Calculated properties

## monoclinic Ta2PbS6 in C2/m
PBE+D3(BJ) results
volume of the unit cell: 357.3 Å³
number of atoms in the cell: 18
volume per atom: 19.85 Å³